First-principles data

Q: What does GGA-PBEsol give for Fr2HfF6 (P-3m1)?
A: The volume of the conventional unit cell (9 atoms) is 183.5 Å³.

Task: estimate the HSE03 result for cubic PtZr3 (Pm-3n).
Answer: volume of the conventional unit cell 160.4 Å³ and number of atoms in the cell 8

Task: estimate the r²SCAN result for rhombohedral strontium stannate (R-3c).
Answer: volume of the conventional unit cell (hexagonal axes) 398.1 Å³ and number of formula units Z 6

Q: What does GGA-PBEsol give for orthorhombic GaAuNi2 (Cmmm)?
A: The volume of the conventional unit cell is 103.2 Å³ and the number of atoms in the cell is 8.